DFT results

hybrid DFT (HSE06) predicts that C9H7FN2O (P2_12_12_1, orthorhombic) has a theoretical energy gap of 4.15 eV.

PET-OMAD-S (machine-learned potential) gives AlPdTe4 (C2/m, monoclinic) (-1.6% equibiaxial strain in (001)) a cell volume per atom of 24.6 Å^3/atom.